Si: silicon with 2 Cu and 1 Si added, structure a84162 / r²SCAN / E_rel (start = 0): -1.16 eV
GaN: GaN with 1 Mg and 1 Zn added, and 2 Ga and 1 N removed, structure d6d0a7 / PBEsol / E_rel (start = 0): -0.96 eV
HfO2: monoclinic HfO2 with 2 C and 1 N added, and 1 O removed, in charge state +1, structure fdbbdf / r²SCAN / E_rel (start = 0): -1.98 eV
Al2O3: α-Al2O3 with 1 Hf and 1 Mg added, and 3 Al removed, in charge state −1, structure ce3e67 / r²SCAN / E_rel (start = 0): -0.37 eV